Crystal	Space group	Method	Magnetic moment [μB/atom]
MnCo2Zn	Imm2, #44	DFT-r2SCAN	1.74
Pd	Fm-3m	DFT-PBEsol	0.00